First-principles data

Task: estimate the r2SCAN+U result for K2Fe(SO4)F3 (Pbcn).
Answer: elastic modulus c11 52.9 GPa, elastic modulus c12 27.0 GPa, elastic modulus c13 14.6 GPa, elastic modulus c22 53.6 GPa, elastic modulus c23 14.1 GPa and elastic modulus c33 78.3 GPa

Q: What does r2SCAN+rVV10 give for Ba5In2Bi5 (C2/m)?
A: The elastic modulus c46 is 3.2 GPa.

Task: estimate the r2SCAN meta-GGA result for TiPdZn6 (Amm2).
Answer: elastic modulus c44 33.0 GPa, elastic modulus c55 43.9 GPa and elastic modulus c66 69.6 GPa

Q: What does r2SCAN+U give for double perovskite Ca2FeSbO6?
A: The elastic modulus c44 is 108 GPa, the elastic modulus c55 is 90.7 GPa, the elastic modulus c66 is 83.9 GPa, the elastic modulus c15 is 3.5 GPa, the elastic modulus c25 is 1.9 GPa and the elastic modulus c35 is -1.7 GPa.

Q: What does r2SCAN meta-GGA give for Sc4Ag3Sn (P4/mmm)?
A: The elastic modulus c11 is 141 GPa, the elastic modulus c12 is 43.7 GPa, the elastic modulus c13 is 74.1 GPa, the elastic modulus c33 is 111 GPa, the elastic modulus c44 is 53.1 GPa and the elastic modulus c66 is 19.8 GPa.

Task: estimate the r2SCAN meta-GGA result for Ca2PdSi3 (Fmmm).
Answer: elastic modulus c44 35.2 GPa, elastic modulus c55 61.2 GPa and elastic modulus c66 35.7 GPa

Task: estimate the r2SCAN+rVV10 result for ordered ZnTe0.8Se0.2 (P3m1).
Answer: elastic modulus c11 89.8 GPa, elastic modulus c12 40.4 GPa, elastic modulus c13 29.7 GPa, elastic modulus c33 109 GPa, elastic modulus c44 20.7 GPa and elastic modulus c14 0.3 GPa

Task: estimate the r2SCAN+rVV10 result for NdBi (Fm-3m).
Answer: elastic modulus c11 144 GPa, elastic modulus c12 13.9 GPa and elastic modulus c44 21.6 GPa

Task: estimate the r2SCAN meta-GGA result for NdNi2In (Pmma).
Answer: elastic modulus c44 45.4 GPa, elastic modulus c55 11.6 GPa and elastic modulus c66 74.2 GPa

Q: What does r2SCAN+U give for YVW2O8 (P2/c)?
A: The elastic modulus c44 is 72.5 GPa, the elastic modulus c55 is 93.9 GPa, the elastic modulus c66 is 72.9 GPa, the elastic modulus c15 is -24.7 GPa, the elastic modulus c25 is 24.1 GPa and the elastic modulus c35 is -24.5 GPa.

Task: estimate the r2SCAN meta-GGA result for NbRhGe (F-43m).
Answer: elastic modulus c11 265 GPa, elastic modulus c12 152 GPa and elastic modulus c44 94.7 GPa

Q: What does r2SCAN meta-GGA give for Cu2ZnB2O6 (P21/c)?
A: The elastic modulus c11 is 82.7 GPa, the elastic modulus c12 is 54.1 GPa, the elastic modulus c13 is 88.9 GPa, the elastic modulus c22 is 243 GPa, the elastic modulus c23 is 119 GPa and the elastic modulus c33 is 232 GPa.

Task: estimate the r2SCAN+U result for ZnCr2O(PO4)2 (Pnma).
Answer: elastic modulus c11 251 GPa, elastic modulus c12 81.1 GPa, elastic modulus c13 71.8 GPa, elastic modulus c22 321 GPa, elastic modulus c23 48.5 GPa and elastic modulus c33 79.4 GPa

Task: estimate the r2SCAN meta-GGA result for Y2Zr2O5Se2 (I4/mmm).
Answer: elastic modulus c11 226 GPa, elastic modulus c12 66.3 GPa, elastic modulus c13 85.8 GPa, elastic modulus c33 171 GPa, elastic modulus c44 34.1 GPa and elastic modulus c66 84.3 GPa

Task: estimate the r2SCAN+rVV10 result for CuC10N2H8Cl4 (P-1).
Answer: elastic modulus c45 -0.8 GPa, elastic modulus c46 -2.8 GPa and elastic modulus c56 0.1 GPa

Q: What does r2SCAN meta-GGA give for Ta5Cu4Ge4 (I4/m)?
A: The elastic modulus c11 is 292 GPa, the elastic modulus c12 is 155 GPa, the elastic modulus c13 is 143 GPa, the elastic modulus c33 is 291 GPa, the elastic modulus c44 is 117 GPa and the elastic modulus c66 is 95.3 GPa.

Task: estimate the r2SCAN+rVV10 result for Nb2PtSe2S4 (C2/m).
Answer: elastic modulus c46 -4.4 GPa

Q: What does r2SCAN meta-GGA give for La4Ni2Pd5 (P2/m)?
A: The elastic modulus c46 is 1.1 GPa.

Q: What does r2SCAN meta-GGA give for ScNiZn3 (Pm-3m)?
A: The elastic modulus c11 is 154 GPa, the elastic modulus c12 is 86.4 GPa and the elastic modulus c44 is 78.3 GPa.

Task: estimate the r2SCAN meta-GGA result for V2O5 (Pbam).
Answer: elastic modulus c44 40.7 GPa, elastic modulus c55 8.7 GPa and elastic modulus c66 42.7 GPa

Q: What does r2SCAN meta-GGA give for RbScCr2O8 (C2/m)?
A: The elastic modulus c46 is 0.2 GPa.

Q: What does r2SCAN+rVV10 give for C4H4ClCuN2S (P-1)?
A: The elastic modulus c45 is -1.7 GPa, the elastic modulus c46 is -2.9 GPa and the elastic modulus c56 is -0.7 GPa.

Task: estimate the r2SCAN meta-GGA result for BaPt2Sn2 (P21/m).
Answer: elastic modulus c55 36.4 GPa, elastic modulus c66 20.6 GPa and elastic modulus c15 5.6 GPa

Q: What does r2SCAN meta-GGA give for Ni4SnAs3 (Imm2)?
A: The elastic modulus c11 is 214 GPa, the elastic modulus c12 is 104 GPa, the elastic modulus c13 is 112 GPa, the elastic modulus c22 is 209 GPa, the elastic modulus c23 is 111 GPa and the elastic modulus c33 is 205 GPa.